First-principles data

Within DFT (r2SCAN), Ce$_2$H$_6$Y (I4/mmm) is found to have a volume per atom of 13.3 Å^3/atom.
Within r2SCAN+rVV10, lead hafnate(11$\bar{2}$0) (R3c) is found to have a γ$_{surf}$ of 1.61 J/m^2.
BGe$_3$Hf$_5$(0001) (P6$_3$/mcm) was studied in DFT (r2SCAN), where its vacuum work function equals 3.39 eV.
PbFCl-type LaSeF (P4/nmm) was studied in r2SCAN shifted to the HSE06 gap, where its RI at 589 nm (polarization ⊥ c) equals 2.67 and its refractive index for 589 nm light polarised parallel to the c-axis equals 2.44.
Within r2SCAN+rVV10, Ca$_3$I$_3$P(100) (I4$_1$32) (Ca termination above CaPI$_3$) is found to have an outward relaxation of surface Ca atoms relative to the slab center of -0.19 angstrom.
Within DFT (r2SCAN), Ba2LuBiO6 (R-3) is found to have a valence-band hole effective mass within the ab plane of 1.5 m_e and a hole eff. mass (c direction) of 1.1 m_e.
amorphous ZnInSnO$_x$ (Zn:In:Sn = 58:23:19) was studied in r2SCAN+rVV10 (remark: a learned potential made the glass; this method failed its lab check; its conductivities tend to be low), where its thermal conductivity (Allen-Feldman, 600 K) equals 0.893 W/(m K).
CaNbO$_7$Si$_2$ (C2) (at T = 600 K) was studied in DFT (r2SCAN), where its median MFP of heat-carrying phonons equals 3.8 nm, its κ-weighted median phonon speed equals 3.2 km s⁻¹ and its median lifetime of heat-carrying phonons equals 1.1 ps.
Within r2SCAN with spin–orbit coupling, AuO$_2$Ra (C2/m) is found to have a valence-band spin splitting of 0.00 meV, a linear-in-k valence-band spin-splitting parameter of 0.00 eV Å, a conduction-band spin splitting of 0.00 meV and a coefficient α of the linear-in-k spin splitting in the conduction band of 0.00 eV Å.
Within DFT (r2SCAN), ordered MgIn$_{0.5}$Ga$_{1.5}$ (C2/c) is found to have a perceptual lightness L* of 95, a CIELAB a* of 0.00, a colour coordinate b* of 0.00 and a chroma C* of 0.00.
BaMn$_2$O$_4$ (P2$_1$/m) was studied in r2SCAN+U, where its rms vibrational amplitude of O in the a direction at 298 K equals 0.073 angstrom, its O rms displacement from equilibrium along b, ⟨u_b²⟩^(1/2), at 298 K equals 0.102 angstrom and its u$_{rms}$ of O along c at 298 K equals 0.077 angstrom.
Within DFT (r2SCAN), Y4RhAu3 (P4/mmm) is found to have a compression modulus of 100 GPa.
Within r2SCAN with HSE06's shift, amorphous Ti$_{0.87}$Bi$_{0.13}$O$_{1.94}$ (remark: a learned potential made the glass) is found to have a calculated optical band gap (Tauc) of 3.76 eV and a refractive index at 633 nm of 2.472.
Within mBEEF, LaRuCuB2 (I-4m2) is found to have an enthalpy of formation of -0.23 eV/atom.
AuPdPtZn (P4/mmm) (2/2 SL) was studied in hybrid DFT (HSE06), where its electronic density of states near the Fermi level (within about 0.4 eV) equals 0.397 states/eV per atom.
the junction between PbHfO$_3$ and CaHf$_x$Ti$_{1-x}$O$_3$ (x = 0.75), (001) orientation, at the in-plane lattice constant of NdScO$_3$ was studied in a dielectric-dependent hybrid with spin–orbit coupling, where its barrier height for holes going from the first layer to the second layer equals 0.969 eV, its calculated band gap of the first layer equals 3.099 eV and its calculated band gap of the second layer equals 4.964 eV.
C$_{13}$H$_{14}$Cl$_2$CoN$_2$ (Imm2) was studied in r2SCAN+rVV10 and HSE06, where its maximum longitudinal piezoelectric stress coefficient equals 0.14 C/m2, its max. longitudinal piezo coefficient d equals 5.3 pC/N, its maximum shear piezoelectric response d$_{shear}$ equals 9.6 pC/N, its absolute value of the hydrostatic piezoelectric modulus d$_h$ equals 5.0 pC/N, its max. longitudinal piezo voltage constant g equals 168 mV m/N and its largest squared thickness coupling factor equals 1.7 %.
The point defect $\mathrm{C_{O}}$ in scandium selenite (P6$_3$/m) (12i site at (0.17, 0.75, 0.58), under the growth conditions most favorable for the defect) was studied in r2SCAN with HSE06 band edges (remark: further charges may be stable), where its formation energy in the +3 charge state with the Fermi level at the valence band maximum equals -0.36 eV, its formation energy in the +2 charge state with the Fermi level at the valence band maximum equals 0.88 eV, its formation energy in the +1 charge state with the Fermi level at the valence band maximum equals 2.97 eV, its formation energy in the 0 charge state with the Fermi level at the valence band maximum equals 5.83 eV, its formation energy in the -1 charge state with the Fermi level at the valence band maximum equals 9.57 eV and its formation energy in the -2 charge state with the Fermi level at the valence band maximum equals 13.37 eV.
Within r2SCAN+rVV10, CsInRb$_2$Sb$_2$ (Ibam) is found to have an average Bader charge of Cs of 0.67 e, an average Bader charge of Rb of 0.74 e, an average Bader charge of In of 0.38 e and an average Bader charge of Sb of -1.27 e.
Within r2SCAN+U, B$_2$Fe$_2$K$_2$O$_7$ (P321) is found to have a magnetic moment per atom of 0.00 μ_B/atom.
Within DFT (PBEsol), AsPbSr (Cmcm) (remark: without LO-TO splitting) is found to have a maximum zone-center phonon frequency (no LO-TO splitting) of 161 cm^-1.
La3Pt8Ge (R3m) was studied in DFT (r2SCAN), where its interband ε$_2$ at 0.5 eV equals 86, its interband ε$_2$ at 0.75 eV equals 46, its interband ε$_2$ at 1 eV equals 29, its interband ε$_2$ at 1.25 eV equals 23, its interband ε$_2$ at 1.5 eV equals 20 and its interband ε$_2$ at 2 eV equals 23.
Within mBEEF, As$_6$La$_5$Sc (C2/m) (in the La$_5$ScSb$_6$ lattice) is found to have a calculated band gap of 0.51 eV.
Within DFT (r2SCAN), IrNbTa$_6$ (Cmmm) is found to have a compression modulus of 219 GPa.